1. 1T-SnSSe: MACE-MPA-0+D3(BJ) (machine-learned potential) cell volume V 71.98 Å³, number of formula units Z 1, volume per atom 23.99 Å³
2. tetragonal ordered Mg0.5Cd0.5Te in P-4m2: r2SCAN+D3(BJ) cell volume V 135.5 Å³, number of atoms in the cell 4, volume per atom 33.87 Å³
3. rock-salt YSb in Fm-3m: PET-OMat-S (machine-learned potential) cell volume V 239.2 Å³, number of atoms in the cell 8
4. rhombohedral CaLa2SnO6 in R-3: HSE06 cell volume V (hexagonal axes, 30 atoms) 435.3 Å³
5. rhombohedral Hf2ZnAl3 in R-3m: HSE06 cell volume V (hexagonal axes) 305.8 Å³, number of formula units Z 3
6. Heusler ZrNi2Ga in Fm-3m: PET-OMat-S (machine-learned potential) cell volume V (Z = 4) 227.6 Å³, volume per atom 14.22 Å³
7. orthorhombic PbVO2(SeO3)F in Pbca: r2SCANh cell volume V (Z = 8) 1038 Å³
8. monoclinic Zr2TaSe2S3Te in Cm: vdW-DF3-opt1 cell volume V 418.3 Å³, number of formula units Z 2
9. Mg3ZnO4 in Pm-3m: PBEsol cell volume V 77.29 Å³, number of atoms in the cell 8
10. monoclinic SnWO5 in Pm: PET-MAD-S 1.6 (machine-learned potential) cell volume V 94.35 Å³, number of formula units Z 1, volume per atom 13.48 Å³
11. MgSiO3 in Pbca: rigid-ion Morse (force field) cell volume V 861.6 Å³, number of atoms in the cell 80
12. NaAsF6 in R-3: r²SCAN cell volume V (hexagonal axes) 314.9 Å³, number of formula units Z 3
13. rhombohedral RbIF6 in R-3: PBE cell volume V (hexagonal axes) 466.3 Å³, number of formula units Z 3
14. AlB3As4 in Imm2: GFN1-xTB (tight binding) (remark: doubtful: it relaxed to a cell whose proportions differ from the given one's by over 8%) cell volume V (16 atoms) 276.0 Å³
15. TiOCl3 in P21: r2SCAN+rVV10 cell volume V (20 atoms) 477.0 Å³
16. tetragonal Cd3Te2Br2 in P-4m2: r2SCAN+rVV10 cell volume V 233.3 Å³, number of atoms in the cell 7
17. hcp Cu in P6_3/mmc: GFN1-xTB (tight binding) cell volume V 28.01 Å³, number of atoms in the cell 2, volume per atom 14.00 Å³
18. cubic PtSi in Fm-3m: r²SCAN cell volume V (Z = 4) 126.6 Å³
19. orthorhombic CaNiGe in Pnma: r²SCAN cell volume V 213.7 Å³, number of formula units Z 4
20. CuAu-ordered InGaSb2: PET-OMat-S (machine-learned potential) cell volume V 132.9 Å³, number of formula units Z 1
21. monoclinic Ag2CuSn in P2_1/m: PET-OMat-S (machine-learned potential) cell volume V 143.0 Å³, number of atoms in the cell 8, volume per atom 17.87 Å³
22. tetragonal YTaCo in P4/nmm: r²SCAN cell volume V (Z = 2) 118.9 Å³, volume per atom 19.81 Å³
23. trigonal AlRh in P3m1: MACE-MPA-0 (machine-learned potential) cell volume V 58.33 Å³, number of formula units Z 2
24. cubic Ba12Au6Al in Im-3: r²SCAN cell volume V (Z = 2) 1548 Å³